Computed values

Mn2Pt8P in P4/mmm / DFT-r2SCAN / convex hull distance ΔE_hull: 5 meV atom⁻¹ / cohesion energy: 5.55 eV per atom / Fermi-level density of states: 0.57 per eV per atom / bare Sommerfeld coefficient: 14.6 mJ/(mol K²) / volumetric mass density: 17.05 g/cc / formation enthalpy with spin-orbit coupling: -0.497 eV per atom
Ag6BaSr5 in Cmmm, #65 / DFT-r2SCAN / convex hull distance ΔE_hull: 59 meV atom⁻¹ / cohesion energy: 2.58 eV per atom / Fermi-level density of states: 0.83 per eV per atom / bare Sommerfeld coefficient: 23.4 mJ/(mol K²) / volumetric mass density: 5.58 g/cc
Sr2Pt4In3Ge in P-4m2 / DFT-r2SCAN / convex hull distance ΔE_hull: 67 meV atom⁻¹ / cohesion energy: 4.51 eV per atom / Fermi-level density of states: 0.42 per eV per atom / bare Sommerfeld coefficient: 9.8 mJ/(mol K²) / volumetric mass density: 10.07 g/cc / formation enthalpy with spin-orbit coupling: -0.737 eV per atom
Au2Zn8In in C2/m / DFT-r2SCAN / convex hull distance ΔE_hull: 109 meV atom⁻¹ / cohesion energy: 1.94 eV per atom / Fermi-level density of states: 0.24 per eV per atom / bare Sommerfeld coefficient: 6.3 mJ/(mol K²) / volumetric mass density: 9.28 g/cc / formation enthalpy with spin-orbit coupling: -0.039 eV per atom
Y2Zn3Sn in Pmm2 / DFT-r2SCAN / convex hull distance ΔE_hull: 43 meV atom⁻¹ / cohesion energy: 3.18 eV per atom / Fermi-level density of states: 0.62 per eV per atom / bare Sommerfeld coefficient: 8.82 mJ/(mol K²) / volumetric mass density: 6.39 g/cc / formation enthalpy with spin-orbit coupling: -0.532 eV per atom
Ce2InS5 in Pbam / DFT-r2SCAN / convex hull distance ΔE_hull: 32 meV atom⁻¹ / cohesion energy: 4.89 eV per atom / Fermi-level density of states: 0.84 per eV per atom / bare Sommerfeld coefficient: 15.76 mJ/(mol K²) / volumetric mass density: 5.28 g/cc
Ca6CuNi2 in Immm, #71 / DFT-r2SCAN / convex hull distance ΔE_hull: 86 meV atom⁻¹ / cohesion energy: 2.85 eV per atom / Fermi-level density of states: 0.65 per eV per atom / bare Sommerfeld coefficient: 13.77 mJ/(mol K²) / volumetric mass density: 2.81 g/cc
AuRh2Si in P4/mmm, #123 / DFT-r2SCAN / convex hull distance ΔE_hull: 54 meV atom⁻¹ / cohesion energy: 5.25 eV per atom / Fermi-level density of states: 0.50 per eV per atom / bare Sommerfeld coefficient: 4.72 mJ/(mol K²) / volumetric mass density: 12.63 g/cc / formation enthalpy with spin-orbit coupling: -0.508 eV per atom
AlBe2Zr2 in P4/mbm, #127 / DFT-r2SCAN / convex hull distance ΔE_hull: 0.0 meV atom⁻¹ / cohesion energy: 4.88 eV per atom / Fermi-level density of states: 0.53 per eV per atom / bare Sommerfeld coefficient: 6.20 mJ/(mol K²) / volumetric mass density: 4.77 g/cc
CoPt8W2 in C2/m, #12 / DFT-r2SCAN / convex hull distance ΔE_hull: 63 meV atom⁻¹ / cohesion energy: 6.21 eV per atom / Fermi-level density of states: 0.74 per eV per atom / bare Sommerfeld coefficient: 19.2 mJ/(mol K²) / volumetric mass density: 19.95 g/cc / formation enthalpy with spin-orbit coupling: -0.179 eV per atom
La3CoCu2 in Pnma / DFT-r2SCAN / convex hull distance ΔE_hull: 84 meV atom⁻¹ / cohesion energy: 4.10 eV per atom / Fermi-level density of states: 0.87 per eV per atom / bare Sommerfeld coefficient: 12.30 mJ/(mol K²) / volumetric mass density: 6.84 g/cc
TiV8W3 in P3m1 / DFT-r2SCAN / convex hull distance ΔE_hull: 7 meV atom⁻¹ / cohesion energy: 5.54 eV per atom / Fermi-level density of states: 0.53 per eV per atom / bare Sommerfeld coefficient: 15.0 mJ/(mol K²) / volumetric mass density: 9.82 g/cc / formation enthalpy with spin-orbit coupling: -0.035 eV per atom
FeInPt6 in P4/mmm, #123 / DFT-r2SCAN / convex hull distance ΔE_hull: 0.0 meV atom⁻¹ / cohesion energy: 5.51 eV per atom / Fermi-level density of states: 0.70 per eV per atom / bare Sommerfeld coefficient: 13.28 mJ/(mol K²) / volumetric mass density: 18.05 g/cc / formation enthalpy with spin-orbit coupling: -0.340 eV per atom
Co4PtTi5 in P4/mmm, #123 / DFT-r2SCAN / convex hull distance ΔE_hull: 30 meV atom⁻¹ / cohesion energy: 5.30 eV per atom / Fermi-level density of states: 0.77 per eV per atom / bare Sommerfeld coefficient: 18.2 mJ/(mol K²) / volumetric mass density: 8.05 g/cc / formation enthalpy with spin-orbit coupling: -0.496 eV per atom
ScTe2 in Cmcm, #63 / r²SCAN+rVV10 / convex hull distance ΔE_hull: 64 meV atom⁻¹ / cohesion energy: 4.21 eV per atom / Fermi-level density of states: 0.19 per eV per atom / bare Sommerfeld coefficient: 1.38 mJ/(mol K²) / volumetric mass density: 5.59 g/cc / formation enthalpy with spin-orbit coupling: -1.133 eV per atom
Mn2Rh5CuB2 in P4/mbm / DFT-r2SCAN / convex hull distance ΔE_hull: 0.0 meV atom⁻¹ / cohesion energy: 5.42 eV per atom / Fermi-level density of states: 0.41 per eV per atom / bare Sommerfeld coefficient: 9.6 mJ/(mol K²) / volumetric mass density: 9.57 g/cc
Ag3Zn4 in P6_3/m, #176 / DFT-r2SCAN / convex hull distance ΔE_hull: 18 meV atom⁻¹ / cohesion energy: 2.10 eV per atom / Fermi-level density of states: 0.26 per eV per atom / bare Sommerfeld coefficient: 4.34 mJ/(mol K²) / volumetric mass density: 9.04 g/cc
titanium monotelluride (TiTe) in P-6m2, #187 / DFT-r2SCAN / convex hull distance ΔE_hull: 111 meV atom⁻¹ / cohesion energy: 4.19 eV per atom / Fermi-level density of states: 0.25 per eV per atom / bare Sommerfeld coefficient: 1.18 mJ/(mol K²) / volumetric mass density: 6.86 g/cc / formation enthalpy with spin-orbit coupling: -0.701 eV per atom
InNb2Ru2 in Cmcm, #63 / DFT-r2SCAN / convex hull distance ΔE_hull: 57 meV atom⁻¹ / cohesion energy: 5.83 eV per atom / Fermi-level density of states: 0.26 per eV per atom / bare Sommerfeld coefficient: 3.05 mJ/(mol K²) / volumetric mass density: 10.16 g/cc
GeLa2PPd2 in P-6m2, #187 / DFT-r2SCAN / convex hull distance ΔE_hull: 11 meV atom⁻¹ / cohesion energy: 5.11 eV per atom / Fermi-level density of states: 0.48 per eV per atom / bare Sommerfeld coefficient: 6.72 mJ/(mol K²) / volumetric mass density: 7.42 g/cc
Cu3PtSc4 in P4/mmm, #123 / DFT-r2SCAN / convex hull distance ΔE_hull: 7 meV atom⁻¹ / cohesion energy: 4.74 eV per atom / Fermi-level density of states: 0.66 per eV per atom / bare Sommerfeld coefficient: 12.40 mJ/(mol K²) / volumetric mass density: 6.85 g/cc / formation enthalpy with spin-orbit coupling: -0.551 eV per atom
Au4Bi in Imma, #74 / DFT-r2SCAN / convex hull distance ΔE_hull: 86 meV atom⁻¹ / cohesion energy: 3.11 eV per atom / Fermi-level density of states: 0.29 per eV per atom / bare Sommerfeld coefficient: 3.45 mJ/(mol K²) / volumetric mass density: 16.44 g/cc / formation enthalpy with spin-orbit coupling: 0.135 eV per atom
MgRh4 in I4/m, #87 / DFT-r2SCAN / convex hull distance ΔE_hull: 50 meV atom⁻¹ / cohesion energy: 4.86 eV per atom / Fermi-level density of states: 0.93 per eV per atom / bare Sommerfeld coefficient: 11.00 mJ/(mol K²) / volumetric mass density: 10.25 g/cc
ordered BaZn2Sn0.5Si1.5 in P4mm, #99 / DFT-r2SCAN / convex hull distance ΔE_hull: 22 meV atom⁻¹ / cohesion energy: 3.08 eV per atom / Fermi-level density of states: 0.16 per eV per atom / bare Sommerfeld coefficient: 1.90 mJ/(mol K²) / volumetric mass density: 5.64 g/cc / formation enthalpy with spin-orbit coupling: -0.360 eV per atom